Q: What does DFT-r2SCAN give for ZrRhSi (#62)?
A: The zz component of the Zr electric-field-gradient tensor in its principal axis system is -3.82 ×10²¹ V/m², the η of the EFG at Zr is 0.11, the magnitude of C_Q(Zr) is 16.2 MHz, the highest-frequency Zr NQR line is 4.86 MHz, the zz component of the Rh electric-field-gradient tensor in its principal axis system is -3.42 ×10²¹ V/m² and the η of the EFG at Rh is 0.70.

Q: What does DFT-r2SCAN give for V4ZnC2As (#187)?
A: The zz component of the Zn electric-field-gradient tensor in its principal axis system is -6.70 ×10²¹ V/m², the η of the EFG at Zn is 0.00, the magnitude of C_Q(Zn) is 19.8 MHz, the highest-frequency Zn NQR line is 5.93 MHz, the zz component of the C electric-field-gradient tensor in its principal axis system is 0.20 ×10²¹ V/m² and the η of the EFG at C is 0.00.

Task: estimate the r2SCAN+rVV10 result for Sr6As3P (P21/c).
Answer: zz component of the P electric-field-gradient tensor in its principal axis system 2.53 ×10²¹ V/m² and η of the EFG at P 0.61

Q: What does DFT-r2SCAN give for Rh3Se8 (#148)?
A: The zz component of the Rh electric-field-gradient tensor in its principal axis system is -3.67 ×10²¹ V/m² and the η of the EFG at Rh is 0.70.

Task: estimate the DFT-r2SCAN result for La4ScMg3 (#123).
Answer: zz component of the Sc electric-field-gradient tensor in its principal axis system 1.59 ×10²¹ V/m², η of the EFG at Sc 0.00, magnitude of C_Q(Sc) 8.45 MHz and highest-frequency Sc NQR line 1.81 MHz

Task: estimate the DFT-r2SCAN result for HfPd3Au2 (#65).
Answer: zz component of the Hf electric-field-gradient tensor in its principal axis system 5.73 ×10²¹ V/m², magnitude of C_Q(Hf) 467 MHz and highest-frequency Hf NQR line 99.9 MHz

Q: What does DFT-r2SCAN give for BaMgAl2Si (#44)?
A: The zz component of the Ba electric-field-gradient tensor in its principal axis system is 6.38 ×10²¹ V/m², the η of the EFG at Ba is 0.35, the magnitude of C_Q(Ba) is 36.4 MHz, the highest-frequency Ba NQR line is 18.6 MHz, the zz component of the Mg electric-field-gradient tensor in its principal axis system is -0.87 ×10²¹ V/m² and the η of the EFG at Mg is 0.06.

Task: estimate the DFT-r2SCAN result for KLiNd2Mo4O16 (C2/c).
Answer: zz component of the K electric-field-gradient tensor in its principal axis system -2.52 ×10²¹ V/m², η of the EFG at K 0.53, magnitude of C_Q(K) 3.67 MHz, highest-frequency K NQR line 1.92 MHz, zz component of the Li electric-field-gradient tensor in its principal axis system 0.15 ×10²¹ V/m² and η of the EFG at Li 0.28

Q: What does r2SCAN+U give for AgCo2GaF8 (#12)?
A: The zz component of the Ag electric-field-gradient tensor in its principal axis system is 8.66 ×10²¹ V/m², the η of the EFG at Ag is 0.87, the zz component of the Co electric-field-gradient tensor in its principal axis system is 8.19 ×10²¹ V/m², the η of the EFG at Co is 0.40, the magnitude of C_Q(Co) is 83.1 MHz and the highest-frequency Co NQR line is 17.5 MHz.

Q: What does r2SCAN+rVV10 give for Cd2TeSe (I-42d)?
A: The zz component of the Cd electric-field-gradient tensor in its principal axis system is -1.24 ×10²¹ V/m², the η of the EFG at Cd is 0.65, the zz component of the Te electric-field-gradient tensor in its principal axis system is -2.81 ×10²¹ V/m², the η of the EFG at Te is 0.00, the zz component of the Se electric-field-gradient tensor in its principal axis system is 1.92 ×10²¹ V/m² and the η of the EFG at Se is 0.00.

Task: estimate the DFT-r2SCAN result for AuGeAs2 (I-42d).
Answer: zz component of the Ge electric-field-gradient tensor in its principal axis system -0.21 ×10²¹ V/m², η of the EFG at Ge 0.00, magnitude of C_Q(Ge) 0.979 MHz, highest-frequency Ge NQR line 0.163 MHz, zz component of the As electric-field-gradient tensor in its principal axis system 7.56 ×10²¹ V/m² and η of the EFG at As 0.95

Q: What does DFT-r2SCAN give for V2CrPd8 (#12)?
A: The zz component of the V electric-field-gradient tensor in its principal axis system is 1.05 ×10²¹ V/m², the η of the EFG at V is 0.41, the magnitude of C_Q(V) is 1.32 MHz, the highest-frequency V NQR line is 0.277 MHz, the zz component of the Cr electric-field-gradient tensor in its principal axis system is 0.85 ×10²¹ V/m² and the η of the EFG at Cr is 0.99.

Task: estimate the DFT-r2SCAN result for Zr5Rh3 (#193).
Answer: zz component of the Rh electric-field-gradient tensor in its principal axis system -3.18 ×10²¹ V/m² and η of the EFG at Rh 0.22

Task: estimate the DFT-r2SCAN result for barium selenate (#88).
Answer: zz component of the Ba electric-field-gradient tensor in its principal axis system -2.66 ×10²¹ V/m², η of the EFG at Ba 0.00, magnitude of C_Q(Ba) 15.2 MHz, highest-frequency Ba NQR line 7.60 MHz, zz component of the Se electric-field-gradient tensor in its principal axis system 0.53 ×10²¹ V/m² and η of the EFG at Se 0.00

Task: estimate the DFT-r2SCAN result for RuAuAl2 (#123).
Answer: zz component of the Ru electric-field-gradient tensor in its principal axis system 2.56 ×10²¹ V/m², η of the EFG at Ru 0.00, magnitude of C_Q(Ru) 28.5 MHz, highest-frequency Ru NQR line 8.55 MHz, zz component of the Al electric-field-gradient tensor in its principal axis system 0.31 ×10²¹ V/m² and η of the EFG at Al 0.00

Task: estimate the DFT-r2SCAN result for AgIrS2 (#11).
Answer: zz component of the Ag electric-field-gradient tensor in its principal axis system -22.6 ×10²¹ V/m² and η of the EFG at Ag 0.02

Q: What does DFT-r2SCAN give for CsRuTeO6 (Imma)?
A: The zz component of the Cs electric-field-gradient tensor in its principal axis system is -1.81 ×10²¹ V/m², the η of the EFG at Cs is 0.95, the magnitude of C_Q(Cs) is 0.150 MHz, the highest-frequency Cs NQR line is 0.029 MHz, the zz component of the Ru electric-field-gradient tensor in its principal axis system is -8.13 ×10²¹ V/m² and the η of the EFG at Ru is 0.19.

Task: estimate the DFT-r2SCAN result for Ba6RhCuAu2 (R3).
Answer: zz component of the Rh electric-field-gradient tensor in its principal axis system -0.02 ×10²¹ V/m², zz component of the Cu electric-field-gradient tensor in its principal axis system -0.29 ×10²¹ V/m², η of the EFG at Cu 0.00, magnitude of C_Q(Cu) 1.54 MHz and highest-frequency Cu NQR line 0.772 MHz

Q: What does DFT-r2SCAN give for ScMgAu6 (#12)?
A: The zz component of the Sc electric-field-gradient tensor in its principal axis system is -0.62 ×10²¹ V/m², the η of the EFG at Sc is 0.83, the magnitude of C_Q(Sc) is 3.32 MHz, the highest-frequency Sc NQR line is 0.659 MHz, the zz component of the Mg electric-field-gradient tensor in its principal axis system is 0.25 ×10²¹ V/m² and the η of the EFG at Mg is 0.80.

Task: estimate the DFT-r2SCAN result for TlTiWO5F (#46).
Answer: zz component of the Tl electric-field-gradient tensor in its principal axis system 11.7 ×10²¹ V/m², η of the EFG at Tl 0.53, zz component of the Ti electric-field-gradient tensor in its principal axis system 8.43 ×10²¹ V/m², η of the EFG at Ti 0.08, magnitude of C_Q(Ti) 50.4 MHz and highest-frequency Ti NQR line 10.8 MHz

Task: estimate the DFT-r2SCAN result for TlBiF4 (#11).
Answer: zz component of the Tl electric-field-gradient tensor in its principal axis system -9.71 ×10²¹ V/m², η of the EFG at Tl 0.07, zz component of the Bi electric-field-gradient tensor in its principal axis system 7.92 ×10²¹ V/m², η of the EFG at Bi 0.78, magnitude of C_Q(Bi) 80.8 MHz and highest-frequency Bi NQR line 12.8 MHz

Q: What does DFT-r2SCAN give for BaZn2 (#74)?
A: The zz component of the Ba electric-field-gradient tensor in its principal axis system is 3.64 ×10²¹ V/m², the η of the EFG at Ba is 0.07, the magnitude of C_Q(Ba) is 20.8 MHz, the highest-frequency Ba NQR line is 10.4 MHz, the zz component of the Zn electric-field-gradient tensor in its principal axis system is -2.38 ×10²¹ V/m² and the η of the EFG at Zn is 0.65.

Q: What does r2SCAN+rVV10 give for Hf2Sb3Te (#8)?
A: The zz component of the Te electric-field-gradient tensor in its principal axis system is -5.54 ×10²¹ V/m² and the η of the EFG at Te is 0.02.

Task: estimate the DFT-r2SCAN result for ThAuSi (#187).
Answer: zz component of the Th electric-field-gradient tensor in its principal axis system 5.05 ×10²¹ V/m², η of the EFG at Th 0.00, magnitude of C_Q(Th) 380 MHz, highest-frequency Th NQR line 114 MHz and η of the EFG at Si 0.00

Q: What does DFT-r2SCAN give for Ti2RhGa (#65)?
A: The zz component of the Ga electric-field-gradient tensor in its principal axis system is -7.05 ×10²¹ V/m², the η of the EFG at Ga is 0.79, the magnitude of C_Q(Ga) is 29.1 MHz and the highest-frequency Ga NQR line is 16.0 MHz.

Task: estimate the DFT-r2SCAN result for SrInAsO (#186).
Answer: zz component of the Sr electric-field-gradient tensor in its principal axis system 9.24 ×10²¹ V/m², η of the EFG at Sr 0.00, magnitude of C_Q(Sr) 68.1 MHz, highest-frequency Sr NQR line 11.4 MHz, zz component of the In electric-field-gradient tensor in its principal axis system -2.63 ×10²¹ V/m² and η of the EFG at In 0.00

Q: What does DFT-r2SCAN give for HgCdF5 (#15)?
A: The zz component of the Cd electric-field-gradient tensor in its principal axis system is -6.16 ×10²¹ V/m² and the η of the EFG at Cd is 0.94.

Task: estimate the DFT-r2SCAN result for Pr2Pt2In (P4/mbm).
Answer: zz component of the In electric-field-gradient tensor in its principal axis system 5.19 ×10²¹ V/m², η of the EFG at In 0.00, magnitude of C_Q(In) 96.8 MHz and highest-frequency In NQR line 16.1 MHz

Q: What does DFT-r2SCAN give for Hf2Zr3NbN6 (C2/m)?
A: The zz component of the Nb electric-field-gradient tensor in its principal axis system is -1.49 ×10²¹ V/m², the η of the EFG at Nb is 0.04, the magnitude of C_Q(Nb) is 11.5 MHz and the highest-frequency Nb NQR line is 1.92 MHz.

Q: What does DFT-r2SCAN give for Zr3PtCu2Al3 (#189)?
A: The zz component of the Zr electric-field-gradient tensor in its principal axis system is -6.32 ×10²¹ V/m², the η of the EFG at Zr is 0.38, the magnitude of C_Q(Zr) is 26.9 MHz, the highest-frequency Zr NQR line is 7.85 MHz, the zz component of the Cu electric-field-gradient tensor in its principal axis system is -2.72 ×10²¹ V/m² and the η of the EFG at Cu is 0.00.

Task: estimate the DFT-r2SCAN result for CaRh3Zn2 (#191).
Answer: zz component of the Ca electric-field-gradient tensor in its principal axis system 0.11 ×10²¹ V/m², η of the EFG at Ca 0.00, magnitude of C_Q(Ca) 0.110 MHz, highest-frequency Ca NQR line 0.024 MHz, zz component of the Rh electric-field-gradient tensor in its principal axis system 7.09 ×10²¹ V/m² and η of the EFG at Rh 0.54

Task: estimate the DFT-r2SCAN result for Ba3Rh2Sn3 (#63).
Answer: zz component of the Rh electric-field-gradient tensor in its principal axis system 5.18 ×10²¹ V/m² and η of the EFG at Rh 0.66